1. LaPdIn₂ (Cmcm): DFT (r2SCAN) (remark: metallic, and in good metals electrons carry most of the heat) κ_e (Wiedemann–Franz, 300 K) 9.4 W m-1 K-1, bulk modulus divided by modulus of rigidity 3.11, longitudinal acoustic velocity 3.65 km/s, transverse elastic wave velocity v_t 1.73 km/s, average elastic wave velocity v_m 1.95 km/s, Θ_D 202 K, lower limit of lattice thermal conductivity 0.48 W m-1 K-1
2. Tl2SnO3 (Pnma), holes: HSE06 with spin–orbit coupling thermopower at 900 K for a doping level of 1e+18 cm⁻³ 662 μV/K, thermopower at 900 K for a doping level of 1e+19 cm⁻³ 464 μV/K, thermopower at 900 K for a doping level of 1e+20 cm⁻³ 265 μV/K, thermopower at 900 K for a doping level of 1e+21 cm⁻³ 72 μV/K